DFT results

* Hg2 S3 Zn1 (No. 36), temperature: 300: DFT-HSE06 average isotopically pure lattice thermal conductivity at 300 K (BTE, HSE06) 1.45 W/(m K), relative contribution of four-phonon processes to the scattering of heat-carrying modes at 300 K, from the Boltzmann transport equation with HSE06 31.5 %, phonon mean-free-path at a normalised accumulated thermal conductivity of 0.5 at 300 K (Peierls–Boltzmann equation, HSE06) 87.7 nm